formula & symmetry & system & method & remark & result \\
\hline
β-magnesium molybdate & - & substitutional Tb impurity at the Mg site (Tb_Mg), 4i site at (0.2, 0, 0.36) & r²SCAN with HSE06 band edges & further charges may be stable & number of unpaired spins in the +1 charge state (4f electrons not counted) 0.00; number of unpaired spins in the 0 charge state (4f electrons not counted) 1 \\
orthorhombic CsHoCdTe₃ & #63 & Ho antisite on the Cd site (Ho_Cd) & r²SCAN+rVV10 with HSE06 band edges & further charges may be stable & number of unpaired spins in the +1 charge state (4f electrons not counted) 0.00; number of unpaired spins in the 0 charge state (4f electrons not counted) 1 \\
monoclinic BaMg₃TiN₄ & #8 & substitutional Dy impurity at the Ba site (Dy_Ba) & r²SCAN with HSE06 band edges & further charges may be stable & number of unpaired spins in the +1 charge state (4f electrons not counted) 0.00; number of unpaired spins in the 0 charge state (4f electrons not counted) 1 \\
triclinic NdMoO₄Br & #2 & missing Nd atom (v_Nd), 2i site at (0.14, 0.13, 0.73) & r²SCAN with HSE06 band edges & - & number of unpaired spins in the +1 charge state (4f electrons not counted) 0.00; number of unpaired spins in the -1 charge state (4f electrons not counted) 0.00; number of unpaired spins in the -2 charge state (4f electrons not counted) 1; number of unpaired spins in the -3 charge state (4f electrons not counted) 0.00 \\